crystal, space group, method, result
MgHfIrAl, F-43m, r2SCAN, splitting of the top two valence bands 0.00 eV
Ag2MgSiSe4, I-42m, r2SCAN, G 15 GPa; Young's modulus 41 GPa
Fe₇Mn₂, "P-3m1, #164", r2SCAN, Im ε_inter at ħω = 0.5 eV 74; Im ε_inter at ħω = 0.75 eV 31; Im ε_inter at ħω = 1 eV 18; Im ε_inter at ħω = 1.25 eV 14; Im ε_inter at ħω = 1.5 eV 13; Im ε_inter at ħω = 2 eV 13
S₆SnTaV, "Cm, #8", HSE06+D3(BJ), maximum atom-resolved spin moment 1.773 Bohr magnetons